Computed values

formula; space group; case; method; frequency below which heat is carried in 100 nm grains (50%) [cm-1]; frequency below which heat is carried in 100 nm grains (90%) [cm-1]
GaS; C2/m; at 600 K; r²SCAN+rVV10; 70; 128